DFT results

compound & symmetry & system & method & computed band gap [eV] \\
\hline
Ga4B3N7 & R3m & - & LDA & 2.85 \\
Ba2YSb2 & Ibam & - & HSE & 0.00 \\
Co2ZnGe2 & Pmmn & - & r²SCAN & 0.00 \\
RuPd3Ir2Si3 & Amm2 & - & r²SCAN & 0.00 \\
Fr2AgAmI6 & Fm-3m & - & HSE & 1.18 \\
Fe2SbTe3 & Pm & - & HSE & 0.00 \\
Rb2LiAsO4 & Cmc21 & - & r²SCAN & 4.58 \\
Cd5InSb2As3 & Cc & - & HSE06+D3 & 0.31 \\
Na2RhTeO6 & R3 & - & HSE & 2.07 \\
BiP & C2/m & - & HSE & 0.00 \\
Hg3Cd3SeTe5 & P3m1 & - & LDA & 0.00 \\
Ba2C3 & Cmce & - & r²SCAN & 0.98 \\
MgHg3S4 & P-43m & - & DD-r²SCANH with spin-orbit coupling & 1.53 \\
Mg3CdO4 & Pmmm & - & M06 & 4.29 \\
BiBO3 & P21/c & - & HSE & 4.40 \\
SrPuO2I & P21/m & - & HSE & 2.91 \\
PdO2F & C2221 & - & TM & 0.00 \\
ThAl2 & P6/mmm & - & r²SCAN & 0.00 \\
ScMo2B6 & P6/mmm & - & HSE & 0.00 \\
TlAg2GaSe4 & I-4 & - & r²SCAN+rVV10 & 0.10 \\
C16H11Cl2CuN3O2 & P-1 & - & r²SCAN+rVV10 & 1.52 \\
RbNa2Cd2F7 & I4/mmm & - & HSE & 5.39 \\
IrNi6Ag & P4/mmm & - & HSE & 0.00 \\
ZnInPO & Pmc21 & -1.5% uniaxial strain along [100] & r²SCAN & 0.00 \\